Compound; Symmetry; System; Theory; Result
Ba₃NiO₄; R3̄c; uniaxial strain ε = +2.4% along [112̄0]; rigid-ion Morse (force field); "strain-induced change in total energy 2.745 meV per atom; uniaxial stress (tension positive) 1.877 GPa"
LaBN₂; P1̄; (010) slab, outermost layer N, subsurface B, from the bulk band edges; r2SCAN; conduction band minimum below the vacuum level 2.55 eV
Sc₃Zn₂In; P4/mmm; niobium on the scandium site (NbSc) (8-fold site), 1/12 substitution; PBEsol; energy of substitution 1.00 eV
WNi₃Rh; P2₁/m; -; r2SCAN; "elastic stiffness constant C44 64.1 GPa; elastic stiffness constant C55 87.3 GPa; elastic stiffness constant C66 75.2 GPa; elastic stiffness constant C15 -16.4 GPa; elastic stiffness constant C25 4.5 GPa; elastic stiffness constant C35 0.6 GPa"